r²SCAN+U predicts that MnZnAg2O4 (P2/m) has an incompressibility of 147 GPa.
r2SCAN gives Hf3NiS6 (Pnma) an incompressibility of 96 GPa.
EAM (force field) predicts that AuPd3Fe2 (Cmmm) has an incompressibility of 182 GPa.
r2SCAN gives AuRh2Zr (P4/mmm) an incompressibility of 210 GPa.